{"compound": "NiCd2Rb3F9", "space_group": "P-3m1", "method": "r2SCAN+U", "magnetic moment per atom [Bohr magnetons per atom]": 0.00}
{"compound": "SnF2", "space_group": "C2/m", "method": "r2SCAN+rVV10", "Vzz at the Sn nucleus [×10²¹ V/m²]": -22.1, "electric field gradient asymmetry η at the tin nucleus": 0.13}
{"compound": "ordered HgTe0.8S0.2", "space_group": "P3m1", "method": "r2SCAN+rVV10", "calculated density [g cm⁻³]": 7.81, "decomposition energy ΔEd (compound minus competing phases) [meV per atom]": 41, "crystal binding energy relative to isolated atoms [eV per atom]": 1.82, "DOS at EF [per eV per atom]": 0.03}
{"compound": "Cr4CH3", "space_group": "Pm-3m", "system": "double counting: fixed, bands: pbesol, kelvin: 600", "method": "PBEsol+DMFT at 600 K with a fixed double counting, paramagnetic", "band gap of the paramagnetic state from DMFT [eV]": 0.0, "mass enhancement m*/m from DFT+DMFT": 1.64, "DMFT electronic specific heat coefficient per formula unit [mJ/(mol K²)]": 22.7, "largest persistent on-site moment along one axis in the paramagnetic DMFT solution [μB]": 0.90, "maximum root-mean-square z component of the instantaneous local moment in DMFT [μB]": 2.34}
{"compound": "CeCu2NpO2Se2", "space_group": "P4mm", "method": "DFT-r2SCAN", "Ce magnetic moment [μB]": -0.91}
{"compound": "InNi2Sc6", "space_group": "Immm", "method": "DFT-r2SCAN", "B0 [GPa]": 77}
{"compound": "BiEr3Na4S8", "space_group": "R-3m", "method": "r2SCAN shifted to the HSE06 gap", "refractive index for 589 nm light polarised normal to the c axis": 2.55, "c-axis refractive index at 589 nm": 2.36}
{"compound": "MnNb2Si2", "space_group": "C2/m", "method": "DFT-r2SCAN", "Nb 4d PDOS per atom integrated over occupied states": 4.4, "Nb 4d-band center vs. EF (occupied states) [eV]": -2.72, "Mn 3d PDOS per atom integrated over occupied states": 5.9, "Mn 3d-band center vs. EF (occupied states) [eV]": -2.47, "Si 3p PDOS per atom integrated over occupied states": 2.9, "Si 3p-band center vs. EF (occupied states) [eV]": -4.18}
{"compound": "fcc Co(111)/hexagonal BN(0001) junction", "method": "r2SCAN+rVV10", "minimum interfacial distance [angstrom]": 2.16, "potential step due to the interface dipole [eV]": 1.70}
{"compound": "Ti2MgC", "space_group": "R3m", "method": "DFT-PBEsol", "V/N [Å3/atom]": 15.1}
{"compound": "ZrCe3O7", "space_group": "Cmcm", "method": "r2SCAN+U", "E_form [eV per atom]": -3.85}
{"compound": "alpha-Ga2O3(11-20)", "space_group": "R-3c", "system": "film 5.0 angstroms in thickness", "method": "r2SCAN+rVV10", "surface ionization potential [eV]": 7.21}